* Na2BeSnAs2 (P3m1, trigonal): r2SCAN meta-GGA V/N 23.1 Å^3/atom
* Sr4Zn3Si (Pmm2, orthorhombic): r2SCAN meta-GGA V/N 30.6 Å^3/atom
* Cr3PtB3 (Cmcm, orthorhombic): r2SCAN meta-GGA V/N 10.2 Å^3/atom
* MnZrF6·5H2O (C2): r2SCAN+U+rVV10 V/N 9.2 Å^3/atom
* PmP3O9 (Cc): r2SCAN meta-GGA V/N 15.5 Å^3/atom
* ordered Sc0.625Ga0.375N (C222, orthorhombic): DFT (PBEsol) V/N 10.6 Å^3/atom
* RbIrGe (P4/nmm, tetragonal): r2SCAN meta-GGA V/N 33.0 Å^3/atom
* Sr2ScO3F (P4/nmm): DFT (PBEsol) V/N 14.9 Å^3/atom